compound  space group  functional  remark  result
Cd₄TeSe₂S  I-42m  HSE06+SOC  -  undoped conductivity σ along lattice vector a divided by scattering time τ at 900 K 0.00061 ×10¹⁸ per Ω m s; undoped electrical conductivity over relaxation time along the c axis at 900 K 0.00063 ×10¹⁸ per Ω m s
TaB  Cmcm  r²SCAN+SOC  The undoped crystal's own electrons and holes change the coefficient by 10 μV/K or more up to 10²¹ per cm³ at 300 K, up to 10²¹ at 600 K and up to 10²¹ at 900 K, and the second set's often at heavier doping and lower temperature too. Those values, of which some even have their sign reversed, hang on the overlap, and on giving electrons and holes the same relaxation time. r2SCAN can close a real gap. HSE06 gives these bands no gap  undoped electrical conductivity over relaxation time along the c axis at room temperature 470 ×10¹⁸ per Ω m s; undoped electrical conductivity over relaxation time along the c axis at 600 K 460 ×10¹⁸ per Ω m s; undoped electrical conductivity over relaxation time along the c axis at 900 K 460 ×10¹⁸ per Ω m s
CuScW₂O₈  P-1  r²SCAN+SOC  The undoped crystal's own electrons and holes change the coefficient by 10 μV/K or more up to 10¹⁹ per cm³ at 900 K, and the second set's often at heavier doping and lower temperature too. Those values, of which some even have their sign reversed, hang on the gap, and on giving electrons and holes the same relaxation time. r2SCAN usually makes a gap too narrow. HSE06 gives these bands a gap of 2.08 eV  σ/τ (undoped, 600 K) 0.00029 ×10¹⁸ per Ω m s; σ/τ (undoped, 900 K) 0.015 ×10¹⁸ per Ω m s
Pb(SeO3)2  P21/c  r²SCAN+SOC  -  σ/τ (undoped, 900 K) 8.1e-05 ×10¹⁸ per Ω m s
Hf₃N₄  C2/m  r²SCAN+SOC  The undoped crystal's own electrons and holes change the coefficient by 10 μV/K or more up to 10¹⁸ per cm³ at 900 K, and the second set's often at heavier doping and lower temperature too. Those values hang on the gap, and on giving electrons and holes the same relaxation time. r2SCAN usually makes a gap too narrow. HSE06 gives these bands a gap of 1.88 eV  σ/τ (undoped, 900 K) 0.0044 ×10¹⁸ per Ω m s
Cu₂BeSiTe₄  I-42m  r²SCAN+SOC  The undoped crystal's own electrons and holes change the coefficient by 10 μV/K or more up to 10¹⁸ per cm³ at 300 K, up to 10¹⁹ at 600 K and up to 10²⁰ at 900 K, and the second set's often at heavier doping and lower temperature too. Those values, of which some even have their sign reversed, hang on the gap, and on giving electrons and holes the same relaxation time. r2SCAN usually makes a gap too narrow. HSE06 gives these bands a gap of 0.64 eV  undoped conductivity σ along lattice vector a divided by scattering time τ at room temperature 0.045 ×10¹⁸ per Ω m s; undoped conductivity σ along lattice vector a divided by scattering time τ at 600 K 0.65 ×10¹⁸ per Ω m s; undoped conductivity σ along lattice vector a divided by scattering time τ at 900 K 2.3 ×10¹⁸ per Ω m s; undoped electrical conductivity over relaxation time along the c axis at room temperature 0.028 ×10¹⁸ per Ω m s; undoped electrical conductivity over relaxation time along the c axis at 600 K 0.42 ×10¹⁸ per Ω m s; undoped electrical conductivity over relaxation time along the c axis at 900 K 1.4 ×10¹⁸ per Ω m s
NaBaBi  P-62m  HSE06+SOC  -  undoped conductivity σ along lattice vector a divided by scattering time τ at room temperature 7.1e-05 ×10¹⁸ per Ω m s; undoped conductivity σ along lattice vector a divided by scattering time τ at 600 K 0.022 ×10¹⁸ per Ω m s; undoped conductivity σ along lattice vector a divided by scattering time τ at 900 K 0.19 ×10¹⁸ per Ω m s; undoped electrical conductivity over relaxation time along the c axis at room temperature 7.7e-05 ×10¹⁸ per Ω m s; undoped electrical conductivity over relaxation time along the c axis at 600 K 0.020 ×10¹⁸ per Ω m s; undoped electrical conductivity over relaxation time along the c axis at 900 K 0.18 ×10¹⁸ per Ω m s
BaSrAg₂P₂  P-3m1  r²SCAN+SOC  The undoped crystal's own electrons and holes change the coefficient by 10 μV/K or more up to 10¹⁹ per cm³ at 600 K and up to 10¹⁹ at 900 K, and the second set's often at heavier doping and lower temperature too. Those values hang on the gap, and on giving electrons and holes the same relaxation time. r2SCAN usually makes a gap too narrow. HSE06 gives these bands a gap of 0.72 eV  undoped conductivity σ along lattice vector a divided by scattering time τ at room temperature 0.0033 ×10¹⁸ per Ω m s; undoped conductivity σ along lattice vector a divided by scattering time τ at 600 K 0.38 ×10¹⁸ per Ω m s; undoped conductivity σ along lattice vector a divided by scattering time τ at 900 K 2.2 ×10¹⁸ per Ω m s; undoped electrical conductivity over relaxation time along the c axis at room temperature 0.00048 ×10¹⁸ per Ω m s; undoped electrical conductivity over relaxation time along the c axis at 600 K 0.053 ×10¹⁸ per Ω m s; undoped electrical conductivity over relaxation time along the c axis at 900 K 0.29 ×10¹⁸ per Ω m s